K₂UAs₂Se₆ (space group P-1)
functional: r2SCAN+rVV10
total magnetic moment per atom: 0.00 μB/atom

LaCoRhGe₂ (space group I-4m2)
functional: r²SCAN
total magnetic moment per atom: 0.00 μB/atom